| formula | symmetry | case | functional | E_vac − E_CBM [eV] |
|---|---|---|---|---|
| BaCuBiSe3 (010) surface | P2_1/m, no. 11 | 4.2-Å-thick slab | HSEsol | 2.8 |
| Ti2Pt2GaBi (112) surface | I-42d, no. 122 | Ti termination above Ti and Pt, from the bulk band edges | DFT-r2SCAN | 3.0 |
| tetragonal Sr2MgWO6 (101) surface | - | half a plane of Mg termination above O, from the bulk band edges | DFT-r2SCAN | 1.1 |
| BaMn3(P2O7)2 (10-1) surface | P2_1/c, no. 14 | half a plane of O termination above Mn, half a plane of O, half a plane of O, P, half a plane of O and O, from the bulk band edges | r2SCAN+U | 1.8 |